Calculated properties

Tl2SrSnTe4 (space group I-42m) was studied in HSE06, where its conventional cell volume (16 atoms) equals 568.6 Å³ and its volume per atom equals 35.54 Å³. Within r2SCAN, rhombohedral Hf2Nb2WC5 (space group R3m, rhombohedral) is found to have a conventional cell volume (hexagonal axes) of 345.0 Å³ and a number of formula units Z of 3. hexagonal perovskite RbNiCl3 was studied in r2SCAN+rVV10, where its conventional cell volume equals 239.5 Å³ and its number of formula units Z equals 2. Within r2SCAN, rhombohedral Cs3PS3 (space group R3m, rhombohedral) is found to have a conventional cell volume (hexagonal axes, 21 atoms) of 721.7 Å³.